Simulation summary

* rhombohedral ordered Cd$_{0.2}$Zn$_{0.8}$Se (space group R3m): r²SCAN hole mass (in the ab plane) 0.74 m_e, hole mass (along c) 37 m_e
* rhombohedral Sr$_{3}$TeO$_{6}$ (space group R$\bar{3}$): r²SCAN hole mass (in the ab plane) 2.6 m_e, hole mass (along c) 3.1 m_e
* monoclinic YAgKBr$_{5}$ (space group C2/c): r²SCAN+rVV10 hole mass (at 5° from [10−1]) 2.1 m_e, hole mass (along b) 3.5 m_e, hole mass (at 3° from [101]) 5.6 m_e
* monoclinic Np$_{3}$NaRb$_{2}$S$_{8}$ (space group Pc): r²SCAN+rVV10 hole mass (along c) 3.3 m_e, hole mass (along b) 16 m_e
* Rb5BiO4F2 (space group Amm2): r²SCAN+rVV10 hole mass (along a) 2.5 m_e
* Na2HgMnI6 (space group R3): r²SCAN+U+rVV10 hole mass (in the ab plane) 2.3 m_e, hole mass (along c) 15 m_e
* GdCo3O6 (space group C2/m): r²SCAN+U hole mass (at 2° from a) 2.9 m_e, hole mass (along b) 2.9 m_e, hole mass (at 2° from the normal to the ab plane) 2.9 m_e
* monoclinic CsSb$_{2}$F$_{7}$ (space group C2/c): r²SCAN hole mass (along c) 2.3 m_e, hole mass (along b) 2.7 m_e, hole mass (along a) 8.2 m_e
* monoclinic PaNaK$_{2}$Br$_{8}$ (space group P2/m): r²SCAN+rVV10 hole mass (at 6° from [10−1]) 4.9 m_e, hole mass (at 4° from [101]) 48 m_e
* tetragonal K$_{10}$O$_{3}$I$_{4}$ (space group I4/mmm): r²SCAN+rVV10 hole mass (in the ab plane) 1.4 m_e
* triclinic RbPdS$_{2}$O$_{8}$ (space group P$\bar{1}$): r²SCAN hole mass (at 4° from a) 2.2 m_e, hole mass (at 21° from b) 37 m_e
* monoclinic AmLi$_{3}$Br$_{6}$ (space group C2): r²SCAN+rVV10 hole mass (at 7° from the normal to the bc plane) 2.2 m_e, hole mass (along b) 4.4 m_e, hole mass (at 7° from c) 14 m_e
* Hg2SnF6 (space group P-1): r²SCAN+rVV10 hole mass (at 14° from a) 2.5 m_e, hole mass (at 23° from c) 4.0 m_e, hole mass (at 18° from the normal to the ac plane) 14 m_e
* monoclinic KCsSiSeS$_{2}$ (space group C2/m): r²SCAN+rVV10 hole mass (normal to the ab plane) 1.8 m_e, hole mass (along b) 2.7 m_e, hole mass (along a) 5.7 m_e
* CsLa(NH2)4 (space group Cc): r²SCAN hole mass (along b) 5.2 m_e, hole mass (at 14° from the normal to the bc plane) 7.3 m_e, hole mass (at 14° from c) 12 m_e
* Rb2Ca2UO6 (space group C2/m): r²SCAN hole mass (along b) 2.8 m_e, hole mass (at 9° from the normal to the ab plane) 6.2 m_e, hole mass (at 9° from a) 12 m_e
* tetragonal ReCs$_{2}$BrCl$_{5}$ (space group I4mm): r²SCAN+rVV10 hole mass (in the ab plane) 2.5 m_e
* hexagonal ZnCaOS (space group P6$_{3}$mc): r²SCAN hole mass (in the ab plane) 0.77 m_e, hole mass (along c) 2.7 m_e
* monoclinic Tl$_{2}$KBr$_{4}$ (space group P2/m): r²SCAN+rVV10 hole mass (along b) 1.6 m_e, hole mass (along [101]) 23 m_e
* P-AuBr: r²SCAN+rVV10 hole mass (in the ab plane) 0.49 m_e, hole mass (along c) 12 m_e
* C12H12Cl3FN4O3S (space group P1): r²SCAN+rVV10 hole mass (at 3° from the normal to the bc plane) 5.7 m_e, hole mass (at 8° from b) 36 m_e
* Mg3MnS4 (space group P2/c): r²SCAN hole mass (along [10−1]) 1.0 m_e, hole mass (along [101]) 3.6 m_e, hole mass (along b) 6.4 m_e
* monoclinic CoGeS (space group P2$_{1}$/c): r²SCAN hole mass (at 4° from [10−1]) 0.41 m_e, hole mass (along b) 0.49 m_e, hole mass (at 4° from [101]) 1.1 m_e
* orthorhombic SrCs$_{2}$BrCl$_{3}$ (space group Immm): r²SCAN+rVV10 hole mass (along b) 4.8 m_e, hole mass (along c) 13 m_e